DFT results

[r²SCAN] rhombohedral Ga4AlAs5 [R3m, no. 160]: unit-cell volume (hexagonal axes) = 683.1 Å³, number of formula units Z = 3, volume per atom = 22.77 Å³
[GGA-PBEsol] orthorhombic Zn3SO2 [Cmc21, no. 36]: unit-cell volume (Z = 4) = 332.2 Å³
[r²SCAN] orthorhombic Cs2Tl2NiPdSe4 [Pmm2, no. 25]: unit-cell volume (Z = 1) = 301.9 Å³, volume per atom = 30.19 Å³
[r²SCAN] orthorhombic Zr2Al3 [Fdd2, no. 43]: unit-cell volume = 743.6 Å³, number of formula units Z = 8, volume per atom = 18.59 Å³
[LDA] VCoGe [P4/nmm]: unit-cell volume = 82.55 Å³, number of atoms in the cell = 6, volume per atom = 13.76 Å³
[r²SCAN] cubic Cs2AgAlCl6 [Fm-3m, no. 225]: unit-cell volume = 1072 Å³, number of atoms in the cell = 40, volume per atom = 26.80 Å³
[LDA] hexagonal SnCuP [P-62m, no. 189]: unit-cell volume (9 atoms) = 153.3 Å³
[SevenNet-l3i5 (machine-learned potential)] tetragonal GdAsO4 [I41/amd, no. 141]: unit-cell volume = 337.2 Å³, number of formula units Z = 4
[r2SCAN+U] Ca3Cu2Ni(PO4)4 [P21]: unit-cell volume (52 atoms) = 637.5 Å³
[r²SCAN] monoclinic Ca4HgO5 [C2, no. 5]: unit-cell volume (Z = 4) = 574.4 Å³, volume per atom = 14.36 Å³
[EAM (force field)] trigonal PtPd2 [P-3m1, no. 164]: unit-cell volume = 44.03 Å³, number of formula units Z = 1, volume per atom = 14.68 Å³
[LDA] hexagonal TaC [P-62m, no. 189]: unit-cell volume (6 atoms) = 70.04 Å³, volume per atom = 11.67 Å³
[GGA-PBEsol] cubic Pb2HfNbO6 [Fm-3m, no. 225]: unit-cell volume = 543.3 Å³, number of formula units Z = 4, volume per atom = 13.58 Å³
[r²SCAN] orthorhombic CaNi2Al5 [Immm, no. 71]: unit-cell volume (Z = 2) = 266.1 Å³
[GGA-PBEsol] trigonal Mg3SSe2 [P3m1, no. 156]: unit-cell volume = 149.3 Å³, number of atoms in the cell = 6
[r2SCAN+rVV10] monoclinic C12H14CuN4O4 [P21, no. 4]: unit-cell volume (Z = 2) = 661.5 Å³
[PET-OMAD-S (machine-learned potential)] cubic Ag3Pt [Pm-3m, no. 221]: unit-cell volume = 64.26 Å³, number of atoms in the cell = 4
[GGA-PBEsol] trigonal MgSiAs2 [P3m1, no. 156]: unit-cell volume = 95.63 Å³, number of formula units Z = 1
[r2SCAN+D3(BJ)] trigonal GeSnS3Te [P3m1, no. 156]: unit-cell volume = 138.3 Å³, number of formula units Z = 1, volume per atom = 23.05 Å³
[GGA-PBE] monoclinic CsH2PO4 [P21/m, no. 11]: unit-cell volume = 247.6 Å³, number of atoms in the cell = 16
[SevenNet-l3i5 (machine-learned potential)] trigonal MgZn3O4 [P3m1, no. 156]: unit-cell volume = 197.9 Å³, number of formula units Z = 2
[r²SCAN] Cs4Ca3F10 [I4/mmm]: unit-cell volume = 669.1 Å³, number of atoms in the cell = 34, volume per atom = 19.68 Å³
[r²SCAN] hexagonal YMgPd [P-62m, no. 189]: unit-cell volume (Z = 3) = 194.7 Å³
[LDA] monoclinic ordered SrBr0.25Cl1.75 [Pm, no. 6]: unit-cell volume = 337.7 Å³, number of atoms in the cell = 12
[r2SCAN+U+rVV10] tetragonal MoF4 [I4/mmm, no. 139]: unit-cell volume = 250.4 Å³, number of formula units Z = 4
[SevenNet-l3i5 (machine-learned potential)] trigonal Ba2HfSnSe6 [P-3m1, no. 164]: unit-cell volume = 298.7 Å³, number of formula units Z = 1
[PET-OMat-S+D3(BJ) (machine-learned potential)] cubic SiS2 [Pa-3, no. 205]: unit-cell volume (Z = 4) = 183.0 Å³
[HISS] orthorhombic NbPdGeSi [Pmn21, no. 31]: unit-cell volume = 129.7 Å³, number of formula units Z = 2
[r²SCAN] cubic Zn3P2 [Pn-3m, no. 224]: unit-cell volume = 180.1 Å³, number of atoms in the cell = 10
[HSE06] orthorhombic CaNdAlO4 [Cmmm, no. 65]: unit-cell volume = 327.6 Å³, number of atoms in the cell = 28
[spline MEAM (force field)] Si [C2/m]: unit-cell volume = 325.4 Å³, number of atoms in the cell = 16
[r²SCAN] triclinic BiSbAsP [P1, no. 1]: unit-cell volume = 212.5 Å³, number of formula units Z = 2